Computed values

| Crystal | Symmetry | System | Functional | Remark | Result |
|---|---|---|---|---|---|
| SeS | #5 | - | HSE | - | theoretical Eg^dir 2.48 eV; theoretical electronic band gap Eg with SOC included 2.38 eV |
| MgPbSn₂Te₄ | #10 | +4.5% biaxial strain in the (001) plane | HSE | - | theoretical direct gap Eg,dir 0.660 eV; total energy per atom referenced to zero strain 24.59 meV/atom; average in-plane stress (σxx + σyy)/2 (tensile > 0) 2.699 GPa |
| Li₂SiSe₃ | #36 | - | PET-OMAD-S (machine-learned potential) | - | E_f -0.86 eV per atom |
| SrNiIr | #74 | - | r²SCAN | - | net magnetization 0.11 μB per atom |
| antiperovskite Ca₃BiN | - | (2 1 1) surface | r2SCAN+rVV10 | - | surface energy 1.16 J/m^2 |
| Bi₃PoCl₇ | #156 | - | r2SCAN+rVV10 | - | cell volume per atom 33.0 Å^3/atom |
| CuPN₂(101) covered by Ba₂Nb₅O₉(001) | - | - | r2SCAN+rVV10 with HSE06 band edges | this method failed a lab check: a barrier's change between two metals on one substrate | n-type Schottky barrier height 2.12 eV; p-type Schottky barrier height 1.17 eV |
| NbVCu | #11 | - | r²SCAN | - | C46 4.1 GPa |